DFT results

r²SCAN shifted to the HSE06 gap+SOC predicts that F6Fr2GaTl [Fm-3m] has a long-wavelength limit of the optical refractive index n∞ of 1.67, a high-frequency dielectric constant of 2.79, a refractive index at 589 nm of 1.69, a Vd of 44, an optical absorption edge at 1 μm⁻¹ (direct transitions only) of 6.10 eV and a computed onset–gap separation (E_onset − E_gap) of 0.36 eV.